DFT results

VPt2Se3Te3 (space group P31m); r²SCAN+D3(BJ); unit cell volume (Z = 1): 208.9 Å³
VWO5 (space group Amm2); DFT (PBEsol); conventional cell volume: 173.1 Å³; number of atoms in the cell: 14
Nb6AlGa (space group Pm-3); DFT (PBEsol); cell volume V: 135.1 Å³; number of formula units Z: 1
Bi2Sb2Se3Te3 (space group C2/m); PBE+D3(BJ); cell volume: 609.3 Å³; number of atoms in the cell: 20
FeIr3Ni2Si3 (space group P3m1); DFT (PBEsol); conventional cell volume: 121.7 Å³; number of formula units Z: 1; volume per atom: 13.52 Å³
Rb2VW3O12 (space group Cm); PBE+U; unit cell volume: 556.9 Å³; number of formula units Z: 2; volume per atom: 15.47 Å³
Nb3Tc2 (space group P4/mmm); r2SCAN meta-GGA; conventional cell volume (10 atoms): 164.1 Å³; volume per atom: 16.41 Å³
Ge3C (space group R-3m); MACE-MPA-0 (machine-learned potential); unit cell volume (hexagonal axes): 416.7 Å³; number of atoms in the cell: 24; volume per atom: 17.36 Å³
TiV3Co4Si4 (space group Pm); DFT (PBEsol); volume of the conventional unit cell: 142.8 Å³; number of atoms in the cell: 12
HfRu3 (space group Pm-3m); DFT-LDA; unit cell volume (Z = 1): 58.12 Å³
ZrTa3C4 (space group R-3m); PET-MAD-S 1.6 (machine-learned potential); cell volume (hexagonal axes, 24 atoms): 277.6 Å³; volume per atom: 11.56 Å³
Na2TiO3 (space group C2/m); HSE06 hybrid DFT; volume of the unit cell (24 atoms): 266.6 Å³; volume per atom: 11.11 Å³